{"formula": "Pb3ZnTe4", "sg": "P-43m", "xc": "HSE06 hybrid DFT", "calculated band gap [eV]": 0.3}
{"formula": "C₃H₁₂AlN", "sg": "#160", "case": "(112̄0) plane strained biaxially by +1.2%", "xc": "v2-sregTM", "calculated band gap [eV]": 5.4}